1. tetragonal NdPtAl3 [I4mm, No. 107]: r2SCAN meta-GGA density 7.06 g cm⁻³, signed distance to the hull of all other phases (positive above) 3 meV/atom, density of states at the Fermi energy 0.43 per eV per atom
2. triclinic TeSeO [P-1, No. 2]: r2SCAN+rVV10 density 5.33 g cm⁻³, signed distance to the hull of all other phases (positive above) 41 meV/atom, cohesive energy Ec 3.21 eV per atom